DFT results

| formula | symmetry | method | result |
|---|---|---|---|
| C3NCl | #11 | r2SCAN+D4 | cell volume (Z = 2) 176.0 Å³; volume per atom 17.60 Å³ |
| Cu2Mn2Mo3O12 | #19 | r2SCAN+U | unit cell volume 1008 Å³; number of formula units Z 4; volume per atom 13.26 Å³ |